Simulation summary

1. K2PbO2 in P-1: r2SCAN total spin moment 0.00 μB/formula unit
2. YMnGe in P4/nmm: PBEsol (remark: other calculations of this phase find no net moment) net moment 1.95 μB per formula unit
3. RbSc4S6 in C2/m: r2SCAN net moment 0.00 μB/formula unit
4. Mg3Ta3Au4 in P4/mmm: r2SCAN total spin moment per formula unit 0.00 μB
5. FeScIrO6 in P42nm: r2SCAN+U total magnetic moment per formula unit 2.01 μB
6. Sr5InGa4 in P4/mmm: r2SCAN total spin moment 0.00 μB per formula unit
7. Co2SSe in P4mm: LDA total spin moment 0.01 μB per formula unit
8. BaSiF6 in P63mc: r2SCAN magnetic moment 0.00 μB per formula unit
9. YCoC in P42/mmc: HSE06 (remark: other calculations of this phase find no net moment) magnetic moment 1.93 μB per formula unit
10. NiCo3 in P4/mmm: LDA total spin moment 5.54 μB per formula unit
11. GeH3Cl in Cmc21: r2SCAN+D4 net magnetic moment 0.00 μB/formula unit
12. ZrCo5 in F-43m: PBEsol total spin moment per formula unit 6.53 μB
13. CrIr3 in P63/mmc: SCAN+rVV10 net magnetic moment 0.86 μB per formula unit
14. ZrSc2Ir6Co3 in C2/m: PBEsol (remark: another spin order may be lower) total spin moment 1.39 μB per formula unit
15. Ti2FeCo3Ga2 in Pn-3m: r2SCAN net moment 0.00 μB/formula unit
16. Na2H3IO6 in R3: r2SCAN+rVV10 net magnetic moment 0.00 μB/formula unit
17. Bi2TeS2 in Pnma: r2SCAN+rVV10 total magnetic moment 0.00 μB per formula unit
18. FrRu2P2 in P4/nmm: r2SCAN total spin moment per formula unit 0.00 μB
19. Wadsley–Roth Nb12WO33: r2SCAN magnetic moment 0.00 μB/formula unit
20. BiAsSe3 in Pnma: r2SCAN+rVV10 net moment 0.00 μB/formula unit
21. Os4RhIr4 in I4/mmm: PBE net moment 0.00 μB/formula unit
22. K2OsO3 in P63/m: r2SCAN total spin moment per formula unit 0.00 μB
23. TlBeF5 in I-4: r2SCAN+rVV10 magnetic moment 0.00 μB/formula unit
24. Lu2MgSe4 in Fd-3m: r2SCAN+rVV10 total magnetic moment 0.00 μB per formula unit
25. KAlSe2 in I4/mcm: HSE06 net magnetic moment 0.00 μB per formula unit
26. HfV2Te4 in C2/m: PBEsol (remark: not the ground state) magnetic moment per formula unit 4.10 μB
27. TlTaCl6 in C2/c: rev-vdW-DF2 net magnetic moment per formula unit 0.00 μB
28. Ta2AuBe2 in Cmmm: r2SCAN net magnetic moment 0.00 μB/formula unit
29. RbBiTi2O6 in Amm2: LDA total spin moment 0.00 μB per formula unit
30. Li2Sr12Mn4Ru3O27 in P3: r2SCAN+U magnetic moment per formula unit 0.00 μB
31. YBiI6 in P312: r2SCAN+D4 net moment 0.00 μB/formula unit
32. Y2W3O12 in C2/c: r2SCAN total spin moment 0.00 μB per formula unit